Simulation summary

[r2SCAN+rVV10] Bi₂SF₄(010) slab (Cmcm, No. 63) (remark: the crystal distorts in a learned potential): surface ionization energy (IE) calculated with a semilocal XC functional = 7.84 eV, surface electron affinity χ from a semilocal functional = 5.35 eV
[r2SCAN+rVV10] AuSnF9 (P-3), (0001) surface: surface ionization energy (IE) calculated with a semilocal XC functional = 10.12 eV, surface electron affinity χ from a semilocal functional = 8.11 eV